* NaPO3 (P-1), F on O's site, site 2i at 0.13 0.73 0.51: r2SCAN with HSE06 band edges (1−/1+) level relative to the valence band maximum 4.39 eV, (1−/1+) level's depth below the conduction band minimum 2.81 eV
* Hf5ZrO3 (#157): r2SCAN (remark: without LO-TO splitting) highest Γ-point phonon frequency 416 1/cm
* Bi2CuO3(SO4) (#15): r2SCAN energy offset ΔE to the next same-spin valence band 0.00 eV
* a-Ge16Se50Te34: r2SCAN+rVV10 (remark: a learned potential made the glass; its conductivities tend to be high) Cahill-Watson-Pohl minimum thermal conductivity at T = 300 K 0.24 W/m·K, glass-limit thermal conductivity from Cahill's formula for T ≫ ΘD 0.24 W/m·K, longitudinal sound velocity vl 2.12 km s⁻¹, transverse sound velocity vt 1.16 km s⁻¹
* YAlO (#129): r2SCAN formation energy from the elements -2.16 eV per atom
* rocksalt MgS (#225), S monovacancy, optimal growth conditions for forming the defect: r2SCAN with HSE06 band edges (remark: further charges may be stable) defect formation enthalpy with the Fermi energy at midgap 0.48 eV
* RbCeIn2Cl6 (R3): r2SCAN+U shifted to the HSE06 gap refractive index n (λ → ∞) 1.69, optical permittivity ε_opt 2.86, RI at 589 nm 1.72, long-wavelength Δn 0.008, optical birefringence at 589 nm 0.008, Abbe number Vd 36
* CrAu8In2 (Immm): r2SCAN EFG tensor eigenvalue Vzz for Cr -2.08 ×10²¹ V/m², electric field gradient asymmetry η at the chromium nucleus 0.42, magnitude of CQ(Cr) 7.53 MHz, highest Cr NQR frequency 3.87 MHz, EFG tensor eigenvalue Vzz for In -9.83 ×10²¹ V/m², electric field gradient asymmetry η at the indium nucleus 0.68
* LiVF4 (#14): r2SCAN+U shifted to the HSE06 gap direct absorption edge (α = 1 μm⁻¹) 3.65 eV, computed absorption onset relative to the band gap 0.06 eV, direct absorption edge (α = 10 μm⁻¹) 6.84 eV, optical absorption coefficient for vertical transitions at a wavelength of 589 nm 0.00 per μm, ideal solar cell efficiency for a 0.5 μm thick absorber with direct absorption only 0.8 %
* KTlSiSeS2 (#12): r2SCAN+rVV10 electron effective mass along the b axis 0.73 m0, electron mass 15° off the c-axis 0.94 m0, me* at 15° from the (100) plane normal 3.4 m0
* Cu2HgIn2S5 (#8), In-on-Hg antisite: r2SCAN with HSE06 band edges (0/1+) level relative to the valence band maximum 0.74 eV, (0/1+) level's depth below the conduction band minimum 0.01 eV
* Ni2RhPtGe2 (#99): r2SCAN computed electronic band gap Eg with SOC included 0.00 eV
* Ag2GaBS4 (I-4), holes: r2SCAN + SOC Seebeck coefficient (1e+18 cm⁻³ doping, 600 K) 736 μV/K, Seebeck coefficient (1e+19 cm⁻³ doping, 600 K) 538 μV/K, Seebeck coefficient (1e+20 cm⁻³ doping, 600 K) 343 μV/K, Seebeck coefficient (1e+21 cm⁻³ doping, 600 K) 169 μV/K
* Pb4SnSe2Te3 (#107): MACE-MPA-0 (machine-learned potential) lowest q = 0 optical phonon frequency ν_opt (minus sign if imaginary) -37.75 1/cm
* Y3Mg3IrCuAu (#174): r2SCAN K0 75 GPa
* tetragonal FeSi2, neutral Si monovacancy, Si-rich: r2SCAN unrelaxed formation energy E_f 2.19 eV